Calculated properties

When RhPtB (Fdd2) is calculated with r²SCAN, the volume of the unit cell (Z = 16) is 587.5 Å³ and the volume per atom is 12.24 Å³.

When CdPdLa (P-62m) is calculated with r²SCAN, the volume of the unit cell (9 atoms) is 215.2 Å³.

When Zr10GaSb6 (P-31m) is calculated with r²SCAN, the volume of the unit cell (17 atoms) is 370.9 Å³ and the volume per atom is 21.82 Å³.

We ran r²SCAN on ordered Ge0.125Si0.875 (R-3m) and found that its volume of the unit cell (hexagonal axes) is 981.1 Å³ and its number of atoms in the cell is 48.

We ran GGA-PBE on TaScC2 (R-3m) and found that its volume of the unit cell (hexagonal axes) is 140.8 Å³, its number of atoms in the cell is 12 and its volume per atom is 11.73 Å³.

We ran GGA-PBEsol on TaSi5Ge6 (P-4m2) and found that its volume of the unit cell is 261.7 Å³ and its number of atoms in the cell is 12.

We ran LDA on Ba2ZnTe2F2 (P-4m2) and found that its volume of the unit cell (Z = 1) is 175.1 Å³.

When Hg4S3Se (C2/m) is calculated with GGA-PBE, the volume of the unit cell is 358.5 Å³, the number of formula units Z is 2 and the volume per atom is 22.41 Å³.

We ran HSE06 on PbZnO3 (R-3) and found that its volume of the unit cell (hexagonal axes) is 366.8 Å³, its number of formula units Z is 6 and its volume per atom is 12.23 Å³.

We ran GFN1-xTB (tight binding) on In6As5Sb (P-4m2) and found that its volume of the unit cell (Z = 1) is 350.3 Å³.

When ZrMgN2 (I4_1/amd) is calculated with PET-OMat-S (machine-learned potential), the volume of the unit cell is 185.1 Å³ and the number of atoms in the cell is 16.

When Zn2Ge2TeSe (Pm) is calculated with LDA, the volume of the unit cell is 121.4 Å³ and the number of formula units Z is 1.